PBEsol run on orthorhombic Al3Bi2GaSb2 [Fmm2, #42] finished: volume of the unit cell (32 atoms) = 973.7 Å³
PBE run on tetragonal HfO6Pb2Ti [I4/m, #87] finished: unit cell volume (20 atoms) = 266.0 Å³